| compound | symmetry | theory | result |
|---|---|---|---|
| TiRuNiSi3 | Pm, No. 6 | MACE-MPA-0 (machine-learned potential) | unit cell volume (Z = 2) 157.9 Å³ |
| In3NAs2 | P3m1 | mBEEF | unit cell volume 144.3 Å³; number of formula units Z 1; volume per atom 24.05 Å³ |
| InAlTeO6 | P312, No. 149 | HSE06 hybrid DFT | unit cell volume 99.09 Å³; number of formula units Z 1; volume per atom 11.01 Å³ |
| Ba2WMoO6 | Fm-3m | r2SCAN meta-GGA | unit cell volume 540.0 Å³; number of formula units Z 4; volume per atom 13.50 Å³ |
| In3AsS3 | Cm, No. 8 | r2SCAN meta-GGA | unit cell volume 393.8 Å³; number of formula units Z 2 |
| CsRbNaAs7 | P1, No. 1 | r2SCAN meta-GGA | unit cell volume 358.2 Å³; number of atoms in the cell 10 |
| hafnium indium carbide MAX phase | - | r2SCAN meta-GGA | unit cell volume (8 atoms) 140.2 Å³ |
| Ca4GeTe4S | I4, No. 79 | r2SCAN meta-GGA | unit cell volume 607.1 Å³; number of atoms in the cell 20 |
| CrMoCl6 | Fdd2, No. 43 | r²SCAN+U+rVV10 | unit cell volume (64 atoms) 1507 Å³ |
| Al5Sb3As2 | Imm2, No. 44 | PET-MAD-S 1.6 (machine-learned potential) | unit cell volume (20 atoms) 535.0 Å³; volume per atom 26.75 Å³ |
| Ca3Ga3TaSi2O14 | P321 | vdW-DF-cx | unit cell volume 283.1 Å³; number of atoms in the cell 23; volume per atom 12.31 Å³ |
| YHO2 | P21/m, No. 11 | DFT (PBE) | unit cell volume (Z = 2) 90.03 Å³ |
| Cs3KH4O4 | P1, No. 1 | DFT (PBEsol) | unit cell volume 200.2 Å³; number of formula units Z 1 |
| LiCaRu4P4 | Cmmm | r2SCAN meta-GGA | unit cell volume (20 atoms) 306.8 Å³; volume per atom 15.34 Å³ |
| Na6Mn2C2AsPO14 | Pm | r2SCAN meta-GGA | unit cell volume (26 atoms) 313.1 Å³ |
| Sc2YN3 | P-3m1, No. 164 | SevenNet-l3i5 (machine-learned potential) | unit cell volume (Z = 1) 75.70 Å³; volume per atom 12.62 Å³ |
| CeZr6Sn16TcO48 | P3, No. 143 | r2SCAN meta-GGA | unit cell volume (72 atoms) 884.2 Å³; volume per atom 12.28 Å³ |
| TeSeO4 | P21, No. 4 | r²SCAN+rVV10 | unit cell volume 338.2 Å³; number of formula units Z 4 |
| C5H6N2O5 | P-1, No. 2 | r²SCAN+rVV10 | unit cell volume 316.1 Å³; number of atoms in the cell 36; volume per atom 8.780 Å³ |
| ZrSeS | P3m1, No. 156 | DFT (PBE) | unit cell volume 83.22 Å³; number of atoms in the cell 3 |
| FePtNi14 | Amm2, No. 38 | PET-OMat-S (machine-learned potential) | unit cell volume 357.8 Å³; number of formula units Z 2; volume per atom 11.18 Å³ |
| Mg4Nb2Pd3Au3 | I4/mmm, No. 139 | r²SCAN-L | unit cell volume (Z = 2) 401.3 Å³; volume per atom 16.72 Å³ |
| BaPbTi2O6 | P4/mmm | DFT (PBE) | unit cell volume (10 atoms) 127.7 Å³; volume per atom 12.77 Å³ |
| LaHgHfBi3 | P21/m, No. 11 | r²SCAN+D3(BJ) | unit cell volume 345.2 Å³; number of formula units Z 2; volume per atom 28.77 Å³ |
| AgCd2GaO4 | I-42m | HSE06 hybrid DFT | unit cell volume (16 atoms) 239.4 Å³ |
| CoC4 | P-3m1, No. 164 | r²SCAN+rVV10 | unit cell volume (40 atoms) 358.0 Å³ |
| Ca2Rh | I4/mcm, No. 140 | r2SCAN meta-GGA | unit cell volume (12 atoms) 308.0 Å³ |
| AgAl3 | Pm-3m, No. 221 | MACE-MPA-0 (machine-learned potential) | unit cell volume (4 atoms) 66.74 Å³; volume per atom 16.68 Å³ |
| Li8TaNb7O24 | R3, No. 146 | HSE06 hybrid DFT | unit cell volume (hexagonal axes, 120 atoms) 1262 Å³; volume per atom 10.52 Å³ |
| CsEr6CI12 | R-3, No. 148 | r²SCAN+rVV10 | unit cell volume (hexagonal axes, Z = 3) 2126 Å³ |
| NbPd2Pt | Pmmn, No. 59 | r2SCAN meta-GGA | unit cell volume (Z = 2) 123.5 Å³ |
| zirconium trifluoride | P4/n, No. 85 | r2SCAN meta-GGA | unit cell volume 196.5 Å³; number of atoms in the cell 16 |